First-principles data

compound & symmetry & method & result \\
\hline
CuPbAsO$_{4}$ & P$\bar{1}$ & DFT-PBEsol & unit cell volume 211.4 Å³; number of formula units Z 2; volume per atom 15.10 Å³ \\
Cu$_{2}$Nb$_{4}$O$_{11}$ & C2/c & DFT-r2SCAN & conventional cell volume (68 atoms) 842.5 Å³ \\
LuAP (LuAlO$_{3}$) & - & DFT-HSE06 & unit cell volume 198.6 Å³; number of atoms in the cell 20 \\
Nb$_{2}$O$_{5}$ & C2 & DFT-HSE06 & cell volume (112 atoms) 1569 Å³; volume per atom 14.01 Å³ \\
Nb4VCo5 & P4/mmm & DFT-r2SCAN & volume of the unit cell 134.0 Å³; number of formula units Z 1; volume per atom 13.40 Å³ \\
BeTe & P-3m1 & r2SCAN+rVV10 & conventional cell volume (4 atoms) 94.89 Å³ \\
rock-salt YSb & Fm-3m & DFT-PBEsol & volume of the unit cell 229.0 Å³; number of formula units Z 4 \\
LiMn$_{2}$Cr$_{2}$O$_{8}$ & Imm2 & DFT-r2SCAN & unit cell volume 269.9 Å³; number of atoms in the cell 26; volume per atom 10.38 Å³ \\